According to r²SCAN, Sr2NdSbO6 (P2_1/c, monoclinic) has a root mean square displacement (RMSD) of Sb along the crystallographic a axis at 298 K of 0.055 Å, a u_rms(Sb) along b at 298 K of 0.054 Å, an rms thermal displacement of Sb atoms parallel to c at 298 K of 0.054 Å, a root mean square displacement (RMSD) of O along the crystallographic a axis at 298 K of 0.092 Å, a u_rms(O) along b at 298 K of 0.094 Å and an rms thermal displacement of O atoms parallel to c at 298 K of 0.094 Å.
According to r²SCAN, Au7P10I (P-31m) has an rms thermal displacement of Au atoms parallel to c at 298 K of 0.096 Å, an rms displacement of Au perpendicular to c at 298 K of 0.121 Å, an rms thermal displacement of P atoms parallel to c at 298 K of 0.078 Å, an rms displacement of P perpendicular to c at 298 K of 0.079 Å, an rms thermal displacement of I atoms parallel to c at 298 K of 0.095 Å and an rms displacement of I perpendicular to c at 298 K of 0.177 Å.